Simulation summary

[r2SCAN meta-GGA] V5Mo4Ru [P4/mmm]: ⟨q_Bader⟩(V) = 0.74 e, ⟨q_Bader⟩(Mo) = -0.62 e, ⟨q_Bader⟩(Ru) = -1.20 e
[HSE06 hybrid DFT] CuAu-type InGaAs2, Si_{In}–Vac_{As} complex, atomically ordered alloy (remark: the host may rearrange around Si_In–v_As(0)): trap level E_t − E_v (2+/0) = 0.43 eV, trap depth E_c − E_t (2+/0) = 0.20 eV
[r2SCAN meta-GGA] Ba2Sr3Zn7 [P-62m]: saturation magnetic polarisation J_s = 0.017 T, spin polarization P at the Fermi energy = -27 %
[r2SCAN meta-GGA] K3PmTm2O6 [C2/m]: cell volume per atom = 16.0 Å3/atom
[r2SCAN meta-GGA] Hf2Nb9Tc [Pmma]: ΔH_f = -0.07 eV per atom
[r2SCAN+U] ScCr2VO6 [R3]: net spin moment = 0.20 μ_B/atom
[r2SCAN meta-GGA] Sc11Ir4Al9 [Cmmm]: bare Drude plasma energy = 2.70 eV, lowest unscreened intraband plasma energy over electric-field directions = 1.63 eV, energy of the lowest-lying plasmon = 14.74 eV, plasmonic quality factor −ε_1/ε_2 at 633 nm = 0.06, opaque-surface solar absorptance α_sol = 42 %, daylight transmission at 10 nm thickness = 25 %
[r2SCAN meta-GGA] Ca2Au6In3 [Cmmm]: density of states at the Fermi level = 0.37 per eV per atom
[r2SCAN+rVV10 with HSE06 band edges] monoclinic Te2O5 (100)/tetragonal SnO2 (100) junction, coincidence cell 2: barrier height for holes going from Te2O5 to SnO2 = 0.195 eV, barrier height for electrons going from SnO2 to Te2O5 = 0.677 eV
[r2SCAN meta-GGA] ZrMn2Al5 [I4/mmm] (remark: metallic, and in good metals electrons carry most of the heat): Pugh's ductility index (B/G) = 1.08, longitudinal speed of sound = 7.01 km s⁻¹, transverse acoustic velocity = 4.51 km s⁻¹, average sound speed v_avg = 4.96 km s⁻¹, Debye characteristic temperature = 594 K, amorphous limit of the lattice thermal conductivity = 1.4 W/m·K
[r2SCAN+rVV10 shifted to the HSE06 gap] C15H15FN4O4 [P-1]: direct absorption onset at α = 1 μm⁻¹ = 4.11 eV, computed offset of the absorption onset above the band gap = 0.04 eV, direct absorption onset at α = 10 μm⁻¹ = 4.57 eV, absorption coefficient at 589 nm from direct transitions = 0.00 per μm, theoretical maximum power conversion efficiency of a 0.5 μm thick solar cell from direct absorption = 0.0 %
[MACE-MPA-0 (machine-learned potential)] YTiInGa [F-43m] (remark: not the ground state): lowest q = 0 optical phonon frequency ν_opt (minus sign if imaginary) = 107.1 cm-1